- YCoGa5 (P4/mmm): DFT-r2SCAN spin polarization P of the electric current (P < 0 for minority spin) 0.0 %, smallest principal value of the plasma frequency tensor 3.65 eV, max. eigenvalue of the ω_p tensor 5.27 eV, resistivity × mean free path (ρλ) 16.7 10⁻¹⁶ Ω m², ρλ product along the best axis 14.0 10⁻¹⁶ Ω m², resistivity times electron mean free path along the axis where the product is largest 27.6 10⁻¹⁶ Ω m²
- CsY3Zn4Se2 (R-3m): DFT-r2SCAN spin polarization P of the electric current (P < 0 for minority spin) 0.0 %, smallest principal value of the plasma frequency tensor 0.36 eV, max. eigenvalue of the ω_p tensor 2.72 eV, resistivity × mean free path (ρλ) 43.0 10⁻¹⁶ Ω m², minimum ρλ over the transport axes 29.2 10⁻¹⁶ Ω m², resistivity times electron mean free path along the axis where the product is largest 777.5 10⁻¹⁶ Ω m²
- BiPt2O4 (I4_1/a): DFT-r2SCAN spin polarization P of the electric current (P < 0 for minority spin) 0.0 %, smallest principal value of the plasma frequency tensor 0.63 eV, max. eigenvalue of the ω_p tensor 3.03 eV, resistivity × mean free path (ρλ) 31.6 10⁻¹⁶ Ω m², minimum ρλ over the transport axes 22.6 10⁻¹⁶ Ω m², resistivity times electron mean free path along the axis where the product is largest 155.8 10⁻¹⁶ Ω m²
- D88 Zr5Si3: DFT-r2SCAN spin polarization P of the electric current (P < 0 for minority spin) 0.0 %, smallest principal value of the plasma frequency tensor 2.42 eV, max. eigenvalue of the ω_p tensor 3.38 eV, resistivity × mean free path (ρλ) 26.4 10⁻¹⁶ Ω m², minimum ρλ over the transport axes 19.2 10⁻¹⁶ Ω m², resistivity times electron mean free path along the axis where the product is largest 32.5 10⁻¹⁶ Ω m²
- ZrVP (Pnma): DFT-r2SCAN spin polarization P of the electric current (P < 0 for minority spin) 0.0 %, smallest principal value of the plasma frequency tensor 2.50 eV, max. eigenvalue of the ω_p tensor 2.84 eV, resistivity × mean free path (ρλ) 22.5 10⁻¹⁶ Ω m², minimum ρλ over the transport axes 20.0 10⁻¹⁶ Ω m², resistivity times electron mean free path along the axis where the product is largest 26.4 10⁻¹⁶ Ω m²
- K2LuZn3Ge3 (P3m1): DFT-r2SCAN spin polarization P of the electric current (P < 0 for minority spin) 0.0 %, smallest principal value of the plasma frequency tensor 0.19 eV, max. eigenvalue of the ω_p tensor 3.73 eV, resistivity × mean free path (ρλ) 36.2 10⁻¹⁶ Ω m², minimum ρλ over the transport axes 24.2 10⁻¹⁶ Ω m², root-mean-square Fermi speed ⟨v_F²⟩^(1/2) 5.78 10⁵ m/s
- Sr2InN (Cmcm): DFT-r2SCAN spin polarization P of the electric current (P < 0 for minority spin) 0.0 %, smallest principal value of the plasma frequency tensor 0.81 eV, largest principal component of the r2SCAN plasma frequency tensor 3.69 eV, resistivity × mean free path (ρλ) 33.7 10⁻¹⁶ Ω m², minimum ρλ over the transport axes 17.5 10⁻¹⁶ Ω m², resistivity times electron mean free path along the axis where the product is largest 209.4 10⁻¹⁶ Ω m²
- Cu20Ge19O30 (P2/m): DFT-r2SCAN spin polarization P of the electric current (P < 0 for minority spin) 0.0 %, max. eigenvalue of the ω_p tensor 4.61 eV, resistivity × mean free path (ρλ) 27.7 10⁻¹⁶ Ω m², minimum ρλ over the transport axes 18.1 10⁻¹⁶ Ω m², root-mean-square Fermi speed ⟨v_F²⟩^(1/2) 7.07 10⁵ m/s